Simulation summary

## Fe3ZnAl4 (P4/mmm, No. 123)
r²SCAN results
stiffness coefficient c11: 195 GPa
stiffness coefficient c12: 110 GPa
stiffness coefficient c13: 82.1 GPa
stiffness coefficient c33: 205 GPa
stiffness coefficient c44: 93.7 GPa
stiffness coefficient c66: 138 GPa

## stannite copper zinc silicon selenide
HSE results
clamped-ion dielectric permittivity ε(∞): 7.16
refractive index n: 2.68
birefringence Δn: 0.062
R (below E_g): 0.208
electronic polarizability volume: 27.1 Å³ per formula unit

## RbAgNpTe3 (Cmcm, No. 63)
r²SCAN+rVV10 results
highest spin moment in any atom-centred sphere: 3.35 Bohr magnetons

## Ba2TmNbO6 (Fm-3m, No. 225), (1 1 1) face, terminated by half a layer of Tm over BaO3, from the bulk band edges
r²SCAN results
remark: 4f levels left out
surface electron affinity χ: -0.28 eV

## F-43m AlAs(110) on C2/m Sb2AsS2(20-1)
r²SCAN+rVV10 results
ideal work of separation (W_sep): 0.427 J/m2
minimum interfacial distance: 2.31 Å
dipole-induced potential shift at the interface: 0.789 eV

## CsNaTl2Br8 (I-4)
r²SCAN+rVV10 shifted to the HSE06 gap results
long-wavelength refractive index: 1.94
clamped-ion dielectric permittivity ε(∞): 3.76
589 nm refractive index: 2.06
optical anisotropy Δn in the long-wavelength limit: 0.035
refractive-index anisotropy at 589 nm: 0.047
direct optical absorption onset E_onset at 1 μm⁻¹: 2.66 eV

## In2AlN3 (Cmc2_1, No. 36), Fe incorporated on the In sublattice
r²SCAN with HSE06 band edges results
charge-state transition level (3+/2+) under the CBM: 2.01 eV
charge-state transition level (2+/+) under the CBM: 1.81 eV
charge-state transition level (+/0) referenced to the VBM: 0.54 eV
charge-state transition level (+/0) under the CBM: 1.52 eV

## cubic RbCdF3 (Pm-3m), holes
HSE06+SOC results
thermopower at 600 K for a doping level of 1e+18 cm⁻³: 751 μV/K
thermopower at 600 K for a doping level of 1e+19 cm⁻³: 552 μV/K
thermopower at 600 K for a doping level of 1e+20 cm⁻³: 354 μV/K
thermopower at 600 K for a doping level of 1e+21 cm⁻³: 156 μV/K

## Pt2NiGe4 (R-3m, No. 166), (11-20) face, film thickness 3.9 Å
r²SCAN results
mean density of states in a window of roughly ±0.2 eV centred on E_F: 0.582 states/eV per atom

## ZrAuZn2 (Fm-3m, No. 225)
PET-OMAD-S (machine-learned potential) results
cell volume per atom: 16.1 Å3/atom

## Mn3CoSi (P213), (001) surface, 6.0 Å film
GGA-PBEsol results
remark: doubtful: the cells may be in different spin or electronic states, so their differences needn't come from the stated change
net spin moment: 1.25 μB per atom

## Sc7Sn3N2 (I4/mmm, No. 139)
r²SCAN, with independent particles results
imaginary part of the film's refractive index at 365 nm: 2.13
film refractive index at 365 nm: 2.72

## Dy2ZnS4 (Pnma), S vacancy, site 8d at 0.17 0.52 0.25, in the growth that favours it most
r²SCAN with HSE06 band edges results
remark: further charges may be stable
formation energy at the VBM for charge state +2: -1.82 eV
formation energy at the VBM for charge state +1: 0.31 eV
formation energy at the VBM for charge state 0: 2.16 eV

## ZrO2 (zirconia) (Pca2_1, No. 29)
G0W0 with spin-orbit coupling results
calculated VBM–CBM gap: 5.80 eV
experiment: ZrO2 (phase not stated): band gap = 5.7 eV (approximate)

## Ta5Al3B (P6_3/mcm, No. 193)
r²SCAN results
plasma frequency: 2.77 eV
root-mean-square Fermi velocity: 4.46 ×10⁵ m/s
product of electrical resistivity ρ and carrier mean free path λ: 29.6 ×10⁻¹⁶ Ω m²
plasma frequency along the direction where it is lowest: 2.49 eV
highest plasma frequency ω_p in any direction: 3.26 eV
resistivity–mean free path product along the best axis: 22.6 ×10⁻¹⁶ Ω m²

## Ti5Si3 on Si(111)
r²SCAN results
interfacial energy: 1.16 J/m2